At the DFT-r2SCAN level, a neutral silicon-on-manganese antisite (next to 8 Mn and 4 Si) in Mn₆GeSi (No. 123) (32 atoms per supercell, pure elements as reference) (remark: doubtful: the cells may be in different spin or electronic states, so their differences needn't come from the stated change) shows an E_form of -1.16 eV.

According to HSE06 + SOC, chalcopyrite SnBeP₂ has an intrinsic S_aa(900 K) of -185 μV K⁻¹ and a S_c (undoped, 900 K) of 723 μV K⁻¹.

At the DFT-r2SCAN level, In8Al (I4/mmm) shows a formation enthalpy of 0.06 eV/atom.

According to the study of doping limits (r²SCAN, against HSE06's band edges), delafossite AgLuO₂ (No. 166) has an E_CBM − E_pin for n-type doping of 1.36 eV and a p-type Fermi level limit above E_v of 0.04 eV.

At the r²SCAN+rVV10 level, TaTl₂KS₄ (No. 31) shows an E_hull of 61 meV atom⁻¹, a crystal binding energy relative to isolated atoms of 4.24 eV/atom, a crystallographic density D_x of 4.98 g/cc and an energy of formation including the spin-orbit interaction of -0.922 eV/atom.

At the r²SCAN+rVV10 level, In₅Te₃ (No. 63) shows an ε″ (interband, 3 eV) of 20 and an ε″ (interband, 5 eV) of 5.5.

According to DFT-r2SCAN, Bi₆O₈F (No. 148) has a nearest-neighbour bond length d(Bi–O) of 2.24 angstrom and a nearest-neighbour bond length d(Bi–F) of 2.88 angstrom.

According to r²SCAN+U, CrRhO4 (Cmmm) has a saturation magnetic polarisation J_s of 0.21 T and a spin polarisation at the Fermi level of 34 %.